Calculated properties

| Crystal | Symmetry | Theory | Result |
|---|---|---|---|
| HfZrLi₂ | P4mm | MACE-MPA-0 (machine-learned potential) | cell volume V (4 atoms) 85.36 Å³ |
| LiSe | Cmce | r2SCAN | volume of the unit cell (16 atoms) 312.2 Å³; volume per atom 19.51 Å³ |
| SrMgS₂ | P4/mmm | MACE-MPA-0 (machine-learned potential) | unit cell volume 93.83 Å³; number of formula units Z 1 |
| ZnCdAs₈ | P1̄ | BEEF-vdW | cell volume V (10 atoms) 246.9 Å³ |
| SrCaPdNiAs4 | P1 | r2SCAN | unit cell volume 327.6 Å³; number of atoms in the cell 16 |
| KAg₂SI | Fmm2 | r2SCAN+rVV10 | unit cell volume (40 atoms) 1085 Å³; volume per atom 27.13 Å³ |
| HfNb | Fd-3m | BEEF-vdW | cell volume 321.0 Å³; number of formula units Z 8; volume per atom 20.06 Å³ |
| Nb3TeI7 | P63mc | r2SCAN+D4 | unit cell volume 722.7 Å³; number of formula units Z 2 |
| NbSi₇C₈ | P3m1 | PBEsol | unit-cell volume 173.0 Å³; number of atoms in the cell 16 |
| PdGa₂O₅ | C2/c | r2SCAN+rVV10 | unit cell volume (32 atoms) 325.1 Å³; volume per atom 10.16 Å³ |
| BaCu₂O₃ | I4₁/amd | r2SCAN+rVV10 | unit-cell volume (Z = 4) 355.0 Å³ |
| Pd₂Bi | I4/mmm | r2SCAN | cell volume (6 atoms) 111.5 Å³ |
| Hf₂Pd₃PtAu₂ | C222 | PET-OMAD-S (machine-learned potential) | volume of the conventional unit cell (16 atoms) 259.6 Å³ |
| PdTa₂P₃F₃ | Cm | r2SCAN+rVV10 | unit-cell volume (18 atoms) 288.8 Å³ |
| La₂Ir₂Cu | Immm | PBEsol | volume of the unit cell 207.0 Å³; number of atoms in the cell 10 |
| Cs₂CdSnBr₂Cl₄ | I4/mmm | PET-MAD-S 1.6 (machine-learned potential) | unit cell volume 668.3 Å³; number of formula units Z 2 |
| Er2TiRe2Si3 | Cmcm | r2SCAN | unit cell volume 533.1 Å³; number of atoms in the cell 32 |
| In2Sb2C4N2H16Se7 | C2/c | r2SCAN+rVV10 | cell volume V (132 atoms) 2050 Å³ |
| TiTaAl₂C₄ | C2/m | r2SCAN | cell volume V 163.5 Å³; number of formula units Z 2; volume per atom 10.22 Å³ |
| Sr2MoWO8 | I-4 | PBEsol | unit-cell volume (24 atoms) 346.8 Å³ |
| WIr | P2/m | PBEsol | volume of the unit cell 237.1 Å³; number of atoms in the cell 16 |
| LiNa5S6 | Amm2 | LDA | volume of the conventional unit cell 478.0 Å³; number of atoms in the cell 24; volume per atom 19.91 Å³ |
| MgCdTe₂ | R3m | PBE+D3(BJ) | volume of the unit cell (hexagonal axes) 405.1 Å³; number of atoms in the cell 12 |
| Sr₂LuO₃F | P4/nmm | PBEsol | unit-cell volume 226.6 Å³; number of atoms in the cell 14 |
| Li₆CoB₄O₁₀ | P1̄ | PBE+U | volume of the conventional unit cell (Z = 1) 203.1 Å³; volume per atom 9.670 Å³ |
| Be₆BCl₃F₁₂ | R3m | r2SCAN | volume of the conventional unit cell (hexagonal axes, Z = 3) 935.9 Å³; volume per atom 14.18 Å³ |
| CsLuO₂ | Pna2₁ | r2SCAN+rVV10 | unit cell volume 359.0 Å³; number of formula units Z 4; volume per atom 22.44 Å³ |
| Ca₃SiO | Imma | HSE06 | cell volume V (20 atoms) 418.2 Å³; volume per atom 20.91 Å³ |
| Al₂GeSiO₇ | Cm | rigid-ion Morse (force field) | unit cell volume (Z = 2) 226.4 Å³ |
| NaSmCoWO₆ | P2₁ | r2SCAN+U | conventional cell volume (20 atoms) 235.0 Å³ |
| Hf3ZrO8 | C2/m | PBEsol | conventional cell volume 300.9 Å³; number of formula units Z 2; volume per atom 12.54 Å³ |
| Ga₂BiCl | P6̄m2 | rev-vdW-DF2 | cell volume (Z = 2) 234.9 Å³; volume per atom 29.37 Å³ |